With HSE06, we obtain for the Hf-Ta-Nb-Ru compound HfTa₃Nb₂Ru₆ (space group P4mm, tetragonal) a unit-cell volume of 190.6 Å³, a number of atoms in the cell of 12 and a volume per atom of 15.89 Å³.